* Li2P2Sn in P-3m1: AM05 DOS near E_F (about ±0.2 eV) 0.144 states/eV per atom
* CrPt2Al4 in R-3m: r2SCAN Fermi-level density of states g(E_F) in the presence of SOC 0.16 per eV per atom, cohesive energy including spin-orbit coupling 4.92 eV atom⁻¹
* CLa2SnY in P4/mmm: r2SCAN average interband ε₂ between 800 and 2500 nm 18
* TaIrSn in F-43m: PBEsol lowest zone-center optical phonon frequency (negative if imaginary) 160.2 cm-1, direction-averaged optical dielectric constant 18.49, κ_l,avg (300 K) 20.30 W/(m·K), mean κ_lat of the monoisotopic crystal at T = 300 K 20.69 W/(m·K), polarization-averaged long-wavelength refractive index 4.300, extraordinary minus ordinary refractive index 0.000
* BaCaGeS4 in P2_1/m, uniaxially strained by -2% along [100]: PBEsol orientationally averaged effective hole mass (harmonic average) 0.636 m0, E_strain 1.711 meV/atom, stress along the uniaxial loading direction (positive for tension) -1.011 GPa
* γ-titanium monoaluminide, strained +3% in shear between [110] and [001]: PET-OMAD-S (machine-learned potential) E_strain 4.852 meV/atom, shear stress 3.279 GPa
* N2SSc4Sn in P-6m2: r2SCAN L* 73, CIE 1976 a* coordinate 0.00, CIELAB yellow-blue coordinate b* 8, C* 8
* ErFMoO4 in P2_1/c, H interstitial, under the most favorable growth conditions for the defect: r2SCAN with HSE06 band edges defect formation energy at mid-gap -0.06 eV
* Ag3PdZn4 in Pmna: r2SCAN partial DOS of Pd 4d states at E_F per eV and Pd atom 0.17, partial DOS of Ag 4d states at E_F per eV and Ag atom 0.040, partial DOS of Zn 3d states at E_F per eV and Zn atom 0.005
* film of ThNi2 (10-11) on Cu2CdSiSe4 (010): r2SCAN+rVV10 smallest cross-interface atomic separation 2.33 angstrom, interfacial dipole shift -0.99 eV
* LaAgOTe in P4/nmm, O vacancy: r2SCAN with HSE06 band edges (remark: further charges may be stable) trap level E_t − E_v (+2/+1) 0.62 eV, trap depth E_c − E_t (+2/+1) 1.78 eV, trap level E_t − E_v (+1/0) 1.59 eV, trap depth E_c − E_t (+1/0) 0.81 eV
* GaLa2NiSe5 in Cmc2_1: r2SCAN E above hull 90 meV/atom, cohesive energy E_c 4.57 eV atom⁻¹, ρ 5.97 g/cm^3